DFT results

An Al antisite on the vanadium site (Al_V) in AlVO₄ (aluminium vanadate) (space group P1̄) (Wyckoff position 2i (0.2, 0.1, 0.84)) was studied in r²SCAN with HSE06 band edges (remark: further charges may be stable), where its no. of unpaired electrons for defect charge +1 equals 1, its no. of unpaired electrons for defect charge -1 equals 1 and its no. of unpaired electrons for defect charge -2 equals 0.00.
Mn incorporated on the Li sublattice (MnLi) in LiCuO (space group I4/mmm) was studied in r²SCAN with HSE06 band edges, where its no. of unpaired electrons for defect charge +1 equals 5 and its no. of unpaired electrons for defect charge 0 equals 4.
Within r²SCAN with HSE06 band edges, P vacancy in BeSnP2 (space group I-42d) is found to have a no. of unpaired electrons for defect charge +1 of 0.00, a no. of unpaired electrons for defect charge 0 of 1 and a no. of unpaired electrons for defect charge -1 of 0.00.
Ge incorporated on the P sublattice (GeP) in β-ruthenium tetraphosphide (space group P1̄) (Wyckoff position 2i (0.21, 0.7, 0.88)) was studied in r²SCAN with HSE06 band edges, where its no. of unpaired electrons for defect charge 0 equals 1 and its no. of unpaired electrons for defect charge -1 equals 0.00.